First-principles data

ScRhPtPd (Pmmm)
functional: PBEsol+DMFT
electronic heat capacity coefficient γ: 11.412 mJ/(mol K²)

Pt8NiAu (P4/m)
functional: PBEsol+DMFT
electronic heat capacity coefficient γ: 46.87 mJ/(mol K²)

Ti2ZrMoS8 (P2/m), -2.25% strain along [100], no Poisson relaxation
functional: PBEsol+DMFT
electronic heat capacity coefficient γ: 16.18 mJ/(mol K²)

TiCo2As2 (P-3m1), uniaxial [1-100] strain of +0.5%
functional: PBEsol+DMFT
electronic heat capacity coefficient γ: 14.370 mJ/(mol K²)

CuFe5Se8 (F-43m)
functional: PBEsol+DMFT
electronic heat capacity coefficient γ: 63.84 mJ/(mol K²)

CaTi2Ir3 (P4/mmm)
functional: PBEsol+DMFT
electronic heat capacity coefficient γ: 6.786 mJ/(mol K²)

Ca2RhPt3 (R-3m), +6.75% shear strain between [1-100] and [0001]
functional: PBEsol+DMFT
electronic heat capacity coefficient γ: 5.292 mJ/(mol K²)

Ru2Co3, slab cut parallel to the (001) plane, approx. thickness: 13 Å, orientation: {110} (parent cubic basis)
functional: PBEsol+DMFT
electronic heat capacity coefficient γ: 48.750 mJ/(mol K²)

BaLaCoSe4 (I4mm)
functional: PBEsol+DMFT
electronic heat capacity coefficient γ: 15.638 mJ/(mol K²)

MgRh2Al (P4/mmm)
functional: PBEsol+DMFT
electronic heat capacity coefficient γ: 3.008 mJ/(mol K²)

La2Ni2Au (Cmmm)
functional: PBEsol+DMFT
electronic heat capacity coefficient γ: 12.355 mJ/(mol K²)

ScPdGa (Pnma), (001) surface, 3.7 Å film
functional: PBEsol+DMFT
electronic heat capacity coefficient γ: 8.241 mJ/(mol K²)